DFT results

With r2SCAN meta-GGA, we obtain for Ga2B3P5 (Imm2, No. 44) a mean linear thermal expansion coefficient at 300 K of 3.784 10⁻⁶/K, a mean Grüneisen parameter at 300 K of 0.697, a heat capacity at constant pressure at 300 K of 180.4 J/(mol K) and an entropy at 298.15 K of 163.1 J/(mol K).
Calculations on ZrGeO4 (I4_1/amd, No. 141) with r2SCAN meta-GGA yield a mean linear thermal expansion coefficient at 300 K of 2.519 10⁻⁶/K, a mean Grüneisen parameter at 300 K of 0.620, a heat capacity at constant pressure at 300 K of 109.08 J/(mol K) and an entropy at 298.15 K of 102.60 J/(mol K).
Calculations on Ag5PdSn2 (I4/mmm) with DFT (PBEsol) yield a mean linear thermal expansion coefficient at 300 K of 19.57 10⁻⁶/K, a mean Grüneisen parameter at 300 K of 2.855, a heat capacity at constant pressure at 300 K of 207.12 J/(mol K) and an entropy at 298.15 K of 360.64 J/(mol K).
Calculations on rock-salt ScN with PET-OMAD-S (machine-learned potential) yield a mean linear thermal expansion coefficient at 300 K of 7.887 10⁻⁶/K, a mean Grüneisen parameter at 300 K of 1.648, a heat capacity at constant pressure at 300 K of 37.78 J/(mol K) and an entropy at 298.15 K of 29.48 J/(mol K). As measured, it has a linear thermal expansion coefficient of 8.4 10⁻⁶/K (face-centred cubic, 293 to 1343 K), a heat capacity of 37.1 J/(mol K) (298.15 K) and a standard entropy of 7.1 cal/(mol K) (298 K).
With PET-OMAD-S (machine-learned potential), we obtain for wurtzite BeO (P63mc) a mean linear thermal expansion coefficient at 300 K of 5.059 10⁻⁶/K, a mean Grüneisen parameter at 300 K of 1.001, a heat capacity at constant pressure at 300 K of 26.46 J/(mol K) and an entropy at 298.15 K of 14.844 J/(mol K). In the lab, it shows a linear thermal expansion coefficient of 8 10⁻⁶/K (ceramic, sintered substrate), a Grüneisen parameter of 1.19 (298 K), a heat capacity of 25.76 J/(mol K) (300 K) and a standard entropy of 13.77 J/(mol K) (bromellite, 298 K).
With DFT (PBEsol), we obtain for the hafnium sulfide HfS2 (Fd-3m, No. 227) a mean linear thermal expansion coefficient at 300 K of 9.504 10⁻⁶/K, a mean Grüneisen parameter at 300 K of 0.770, a heat capacity at constant pressure at 300 K of 68.31 J/(mol K) and an entropy at 298.15 K of 90.09 J/(mol K).
With PET-OMAD-S (machine-learned potential), we obtain for B2 ScZn (Pm-3m) a mean linear thermal expansion coefficient at 300 K of 13.37 10⁻⁶/K, a mean Grüneisen parameter at 300 K of 1.367, a heat capacity at constant pressure at 300 K of 48.30 J/(mol K) and an entropy at 298.15 K of 70.74 J/(mol K).
With PET-OMAD-S (machine-learned potential), we obtain for zinc-blende Si0.5Ge0.5 (under 4.5 GPa) a mean linear thermal expansion coefficient at 300 K of 2.116 10⁻⁶/K, a mean Grüneisen parameter at 300 K of 0.351, a heat capacity at constant pressure at 300 K of 21.27 J/(mol K) and an entropy at 298.15 K of 25.60 J/(mol K).